DFT results

crystal & symmetry & theory & result \\
\hline
Na2CdO2 & I4/mmm & r2SCAN+rVV10 & volume of the conventional unit cell (Z = 2) 149.2 Å³ \\
monoclinic Cr$_2$MoRh$_6$Pt$_3$ & C2/m, No. 12 & SevenNet-0 (machine-learned potential) & cell volume V (24 atoms) 345.8 Å³ \\
monoclinic AgPdAuO$_4$ & P2/m, No. 10 & DFT (r2SCAN) & unit cell volume (Z = 1) 110.2 Å³ \\
hexagonal silicon pyrophosphate & P6$_3$/m, No. 176 & DFT (r2SCAN) & unit cell volume 231.3 Å³; number of atoms in the cell 20 \\
monoclinic InCu$_7$O$_4$ & C2/m, No. 12 & MACE-MPA-0 (machine-learned potential) & unit cell volume (Z = 2) 346.6 Å³ \\
monoclinic InGa$_3$Sb$_4$ & Pm, No. 6 & hybrid DFT (HSE06) & unit cell volume 243.0 Å³; number of formula units Z 1 \\
Zn2HfSnO6 & R3 & DFT-PBEsol & unit cell volume (hexagonal axes) 341.4 Å³; number of formula units Z 3 \\
orthorhombic HoNiGe$_2$ & Cmcm, No. 63 & PET-OMat-S (machine-learned potential) & cell volume V 283.3 Å³; number of atoms in the cell 16 \\
trigonal Sn$_5$SiC$_6$ & P31m, No. 157 & SevenNet-l3i5 (machine-learned potential) & unit cell volume 181.0 Å³; number of atoms in the cell 12 \\
trigonal KV$_2$HO$_2$ & P$\bar{3}$m1, No. 164 & DFT (r2SCAN) & unit cell volume 59.28 Å³; number of atoms in the cell 6 \\
spinel LiTi$_2$O$_4$ & - & DFT-PBEsol & unit cell volume (56 atoms) 583.9 Å³; volume per atom 10.43 Å³ \\
cubic Nb$_6$PtAg & Pm$\bar{3}$, No. 200 & mBEEF & unit-cell volume 136.9 Å³; number of atoms in the cell 8 \\
triclinic TiSbTe$_4$ & P1, No. 1 & r2SCAN+rVV10 & cell volume (72 atoms) 2245 Å³ \\
orthorhombic CaLa$_2$Ru$_6$P$_6$ & Immm, No. 71 & DFT (r2SCAN) & cell volume V (Z = 2) 522.9 Å³ \\
monoclinic Li$_2$SnS$_3$ & C2/c, No. 15 & r2SCAN+rVV10 & unit-cell volume (Z = 8) 862.1 Å³ \\
rhombohedral ScSiTe$_3$ & R$\bar{3}$, No. 148 & r2SCAN+rVV10 & volume of the unit cell (hexagonal axes, Z = 6) 916.2 Å³ \\